the study of adsorption in BEEF-vdW (on RPBE's structures) run on orthorhombic tantalum beryllium boride Ta4BeB3 (No. 25), (001) surface finished: Bayesian error estimate σ for the adsorption energy of oxygen (BEEF-vdW) = 0.22 eV